Calculated properties

r2SCAN+rVV10 predicts that In2SSe3Zn (P1) (at T = 300 K) has a cubic-to-harmonic force ratio in percent at classical thermal displacements of 20, a percent of heat-carrying phonon scattering due to four-phonon processes of 10 and a percentage of κ_lat carried by phonon coherences of 1.
r²SCAN predicts that AlGa2Pd2 (P-3m1) has a mean atomic volume of 16.0 Å³ per atom.
r2SCAN shifted to the HSE06 gap predicts that BH10Li4N3 (I2_13) has a static index of refraction (electronic only) of 1.58, an ε_inf of 2.49, a refractive index n (λ = 589 nm) of 1.59, an Abbe no. of 47, a direct-transition absorption onset at α = 1 × 10⁴ cm⁻¹ of 5.47 eV and a computed onset energy in excess of the band gap Eg of 0.24 eV.
r2SCAN+rVV10 gives SiO2 (001) (I-42d) on rhombohedral Al2O3 (01-12) an ideal work of separation of 3.30 J m⁻², a d_min (film–substrate) of 1.67 angstrom and an interface dipole of 2.15 eV.
r2SCAN+rVV10 gives AsNbO5 (P4/n) a shear modulus of 58 GPa and an E-modulus of 135 GPa.
HSE predicts that Br8KNaTl2 (I-4) has a computed band gap Eg of 2.52 eV.
r²SCAN gives Ca3Ni4Y3 (Amm2) a lightness (L*) of 79, an a* value of 1, a CIE 1976 b* coordinate of -1 and a chroma C* of 1.
GGA-PBEsol gives AlCo4Si3 (Im-3m) an enthalpy of formation of -0.59 eV per atom.
r2SCAN+rVV10 gives C14H10HgN6S2 (C2/c) a sulfur electric field gradient (Vzz) of -20.2 ×10²¹ V/m², a S quadrupolar asymmetry parameter ηQ of 0.95, an abs(CQ) for S of 33.9 MHz and a maximum sulfur nuclear quadrupole resonance (NQR) frequency of 19.3 MHz.
r²SCAN gives glassy Al–Hf–Sr–Y–O (15.5 at.% Al, 9.9 at.% Hf, 8.3 at.% Sr, 6 at.% Y and 60.3 at.% O) (remark: a learned potential made the glass) a low-frequency dielectric constant of 13.798.
r²SCAN gives CrP4Si4 (P1) a chromium electric field gradient (Vzz) of 1.33 ×10²¹ V/m², a Cr quadrupolar asymmetry parameter ηQ of 0.48, an abs(CQ) for Cr of 4.84 MHz and a maximum chromium nuclear quadrupole resonance (NQR) frequency of 2.51 MHz.
r2SCAN shifted to the HSE06 gap predicts that AlBeH6K (P312) has a direct-transition absorption onset at α = 1 × 10⁴ cm⁻¹ of 5.15 eV, a computed onset energy in excess of the band gap Eg of 1.49 eV, a direct-transition absorption onset at α = 10 × 10⁴ cm⁻¹ of 5.48 eV, an α_dir(589 nm) of 0.00 per μm and an ideal solar conversion efficiency of a 0.5 micron thick PV cell without phonon-assisted absorption of 0.0 %.
HSE gives molybdenum(IV) oxide (Pnma) a lattice thermal conductivity κa at 300 K (Boltzmann transport, HSE06 hybrid functional) of 27.35 W/m·K, a BTE-calculated LTC along the b axis at 300 K using HSE06 of 22.70 W/m·K, a κL,c (300 K, BTE, HSE06) of 16.82 W/m·K, a phonon mean free path at which the normalized cumulative κL reaches 0.5 (BTE with HSE06, T = 300 K) of 115.4 nm, an average isotopically pure lattice thermal conductivity at 300 K (BTE, HSE06) of 23.36 W/m·K and a Γ_4ph/Γ_total of heat-carrying modes (300 K, BTE, HSE06) of 1.3 %.
r²SCAN gives TiNbAl6 (C2/m) a mean atomic volume of 15.7 Å³ per atom.
optB88-vdW predicts that Al2HfO6Sr (R32) (remark: doubtful) has a hole eff. mass (directional harmonic avg.) of 1.978 mₑ.
HSE gives CoNiRuW (Pmmm) a net magnetization of 0.44 μ_B/atom.
r2SCAN + SOC predicts that BaPdCl4 (Pbcn) has a r2SCAN gap with SOC of 1.45 eV.
r²SCAN gives Ba2O6SbSm (Fm-3m) a me* of 0.41 mₑ.
MS-PBEl gives a Mn_Si center (site 1 of 2) in hexagonal dipalladium silicide (16.7% Mn-doped) a density of electronic states g(E) within roughly 0.4 eV on either side of the Fermi level of 0.325 states/eV per atom, a spin polarisation near the Fermi level of 4.79 %, a net magnetic moment of the simulation cell (spin only) of 4.767 μB and a max. atomic spin moment ms of 4.165 μB.
r²SCAN gives Hf4NiS8 (C2/m) a net magnetization of 0.00 μ_B/atom.
GAM predicts that caesium peroxide (Cmce) (ε = +2.25% along [010], all other strain components zero) has a softest optical mode frequency at q = 0 (negative if unstable) of 28.61 cm⁻¹.
r2SCAN+U gives Hf2MoO6 (P-1) (at 600 K) a cubic-to-harmonic force ratio in percent at classical thermal displacements of 18, a percent of heat-carrying phonon scattering due to four-phonon processes of 5 and a percentage of κ_lat carried by phonon coherences of 7.
r²SCAN gives GeSc2Te (R-3m) an enthalpy of formation of -1.18 eV per atom.
r2SCAN+U gives NiO6ScTe (P4_2nm) a net magnetization of 0.00 μ_B/atom.
r²SCAN predicts that AgCuPS4 (I-4) has a computed band gap Eg of 0.00 eV.
r²SCAN predicts that Ag2CuIn3Mg3 (P-62m) has an unscreened Drude plasma frequency ħω_p of 6.11 eV, a lowest of the three principal unscreened plasma energies of 5.78 eV, a lowest volume plasmon energy Ep of 10.70 eV, a localised surface plasmon Q factor (−ε1/ε2) for 633 nm light of 0.45, an opaque-surface solar absorptance α_sol of 23 % and a luminous transmittance T_lum for a 10 nm thin film of 12 %.
r2SCAN + SOC predicts that mobile electrons in C2NiSr (Amm2) (remark: The undoped crystal's own electrons and holes change the coefficient by 10 μV/K or more up to 10¹⁹ per cm³ at 300 K, up to 10²⁰ at 600 K and up to 10²⁰ at 900 K, and the second set's often at heavier doping and lower temperature too. Those values hang on the gap, and on giving electrons and holes the same relaxation time. r2SCAN usually makes a gap too narrow. HSE06 gives these bands a gap of 0.51 eV) has a largest ratio of power factor to scattering time at 300 K of 13 ×10¹⁰ W/(m K² s), a largest ratio of power factor to scattering time at 600 K of 34 ×10¹⁰ W/(m K² s) and a largest ratio of power factor to scattering time at 900 K of 51 ×10¹⁰ W/(m K² s).
HSE06 + SOC gives electrons in CuIn2AsTe2 (I-4m2) a maximum power factor divided by relaxation time at 300 K with a Seebeck coefficient magnitude of at least 100 μV/K of 0.81 ×10¹⁰ W/(m K² s) and a maximum power factor divided by relaxation time at 600 K with a Seebeck coefficient magnitude of at least 100 μV/K of 2.3 ×10¹⁰ W/(m K² s).
HSE gives interstitial Cl in amorphous Hf2Si2O5N2 (remark: this method missed its lab check in oxides; a learned potential made the glass) a spread (1σ) across sites of the vertical defect level above Ev for charge 0 to -1 of 0.33 eV.
r²SCAN predicts that NiTiZn3 (Pm-3m) has a reflectivity (450 nm) of 42 %, a reflectivity (550 nm) of 51 %, a reflectivity (633 nm) of 47 % and a reflectivity (650 nm) of 48 %.
r2SCAN+rVV10 gives a disordered solid solution of Zn0.267Pb0.733Te (Fm-3m) (remark: The cell didn't keep the structure that is given, since its atoms moved up to 1.1 Å from their sites, so its values are those of a distorted form) a mean atomic volume of 32.6 Å³ per atom.
SevenNet-l3i5 (machine-learned potential) gives Al3As3GaSb (Cm) ((100) in-plane biaxial strain of -1%) a softest optical mode frequency at q = 0 (negative if unstable) of 59.85 cm⁻¹.